Simulation summary

ZrTaV4 [Pmma], 2 + 2 superlattice; HSE; ΔEf: -0.03 eV per atom
Mn2NiCuSb2 [F-43m]; r²SCAN; ΔEf: -0.27 eV per atom
Sc2ZrOs3Si3 [Amm2]; r²SCAN; ΔEf: -0.89 eV per atom
BiSb3O6 [Pc]; r2SCAN+D3(BJ) (remark: doubtful: it includes the strain energy of another functional's geometry); ΔEf: -1.40 eV per atom
Sn3Hg3Se5Te [P4mm]; r²SCAN; ΔEf: -0.26 eV per atom
La6GeBi2 [Amm2]; HSE (remark: doubtful: it includes the strain energy of another functional's geometry); ΔEf: -0.83 eV per atom
YScV2O8 [I-4m2]; DFT-LDA; ΔEf: -3.29 eV per atom
LaPdAg [Pnma]; r²SCAN; ΔEf: -0.64 eV per atom